Computed values

Compound & Symmetry & System & measured & Theory & Remark & Result \\
\hline
Li₂MgCl₄ & Cmmm & constrained to the Li₂MgBr₄ lattice & - & r²SCAN & - & calculated minimum direct energy gap 6.113 eV \\
CaGa₂S₂Se₂ & Cccm & constrained to the SrGa₂S₂Se₂ lattice & - & HSE12 & - & calculated minimum direct energy gap 3.615 eV \\
Ga₄AlP₄As & Imm2 & - & - & WC & - & calculated minimum direct energy gap 1.391 eV \\
Sn3S2Se4 & Cm & +1.5% biaxial strain in the (001) plane, other dimensions held & - & DD-r2SCANH & - & calculated minimum direct energy gap 1.761 eV \\
RbKAuAs & Ama2 & at 6 GPa & - & BLYP & - & calculated minimum direct energy gap 0.977 eV \\
Cu₃VS₃Se & R3m & - & - & r2SCAN+SOC & - & calculated minimum direct energy gap 1.469 eV \\
CdZn₃GeO₆ & R3m & - & - & HSE06 & - & calculated minimum direct energy gap 1.425 eV; harmonic mean of the directional hole effective masses 0.856 m₀ \\
BaCaBiF & P4/nmm & - & - & WC & - & calculated minimum direct energy gap 1.060 eV \\
La₇YO₁₂ & Pm & biaxial ε_∥ = -0.8%, (001) plane & - & HSE06 & - & calculated minimum direct energy gap 4.053 eV; strain energy 1.475 meV/atom; average of the two in-plane principal stresses (tension taken as positive) -1.739 GPa \\
ordered Sn₀.₂Si₀.₈ & I4̄m2 & biaxial ε_∥ = +2%, (001) plane & - & PBEsol & doubtful: the gap is so narrow that the bands may be crossed or inverted & calculated minimum direct energy gap 0.035 eV \\
MgCd₂S₂Te & P3m1 & - & - & evGW@r2SCAN & - & calculated minimum direct energy gap 1.370 eV \\
Ca4Ag3AuP4 & Imm2 & - & - & mBEEF & doubtful: the gap is so narrow that the bands may be crossed or inverted & calculated minimum direct energy gap 0.091 eV \\
Y₂InCu₃O₆ & C2/m & under an applied pressure of 8 GPa & - & HSE06 & - & calculated minimum direct energy gap 3.436 eV \\
CdZn₂SeTe₂ & P3m1 & under uniaxial strain of +1.5% in the [112̄0] direction & - & PBEsol & - & calculated minimum direct energy gap 0.150 eV \\
YSc₂AlN₄ & Pmmm & - & - & r²SCAN & - & calculated minimum direct energy gap 0.747 eV \\
Sr₂SnO₂SeS & Cm & biaxial ε_∥ = +1%, (100) plane & - & TASK & - & calculated minimum direct energy gap 3.323 eV \\
LiSr₂AuO₄ & P4/mmm & biaxial ε_∥ = -1%, (001) plane & - & LDA & - & calculated minimum direct energy gap 1.371 eV \\
BaAgP & P-6m2 & -4.5% uniaxial strain along [0001] & - & r²SCAN & - & calculated minimum direct energy gap 1.025 eV \\
InBN2 & P-4m2 & +1.5% biaxial strain in the (110) plane, other dimensions held & - & TPSSh & - & calculated minimum direct energy gap 1.279 eV \\
Mg₃Sn₂ZnO₆ & P4mm & under an applied pressure of 3 GPa & - & LDA & - & calculated minimum direct energy gap 1.796 eV \\
calcium-ferrite-type CaGa2O4 & Pnma & - & - & MN12-SX & - & calculated minimum direct energy gap 5.443 eV \\
Al₅P₃AsSb & R3m & - & - & LDA & doubtful: the gap is so narrow that the bands may be crossed or inverted & calculated minimum direct energy gap 0.648 eV \\
ordered CaTe₀.₂Se₀.₈ & Immm & under an applied pressure of 1 GPa & - & r²SCAN & - & calculated minimum direct energy gap 2.311 eV \\
MgAg2SnTe4 & I-4 & -2.4% uniaxial strain along [100] & - & HSE06 & - & calculated minimum direct energy gap 1.147 eV; strain energy 1.417 meV/atom; applied uniaxial stress (σ > 0 for tension) -0.540 GPa \\
Sc₂O₂BrI & P4mm & - & - & HSE06+D3(BJ) & - & calculated minimum direct energy gap 3.988 eV \\
B3 ZnO & - & +4.5% axial strain along [001] at fixed cross-section & unstrained ZnO (zinc blende, F-43m): band gap 3.27 eV & HSE06 & - & calculated minimum direct energy gap 2.075 eV \\
C6H4Br2O2Te & Pc & on the lattice of C6H4Br2O2Se & - & HSE06+D3 & - & calculated minimum direct energy gap 3.156 eV \\
AgTlGeCl₆ & P312 & - & - & TASK & - & calculated minimum direct energy gap 2.043 eV \\
Cd₂HgTe₃ & Pmn2₁ & - & - & PBEsol & doubtful: the gap is so narrow that the bands may be crossed or inverted & calculated minimum direct energy gap 0.077 eV \\
Mg₅ZnO₆ & P4̄m2 & under an applied pressure of 6 GPa & - & AM05 & - & calculated minimum direct energy gap 2.644 eV \\
C₆H₆Se₄ & P2₁ & - & - & DD-r2SCANH+SOC & - & calculated minimum direct energy gap 2.405 eV \\
Ag2HgSiS4 & Pmn21 & -1.5% biaxial strain in the (001) plane & - & GW (G0W0 from PBEsol) & - & calculated minimum direct energy gap 1.353 eV; median ħω of optical transitions 6.124 eV \\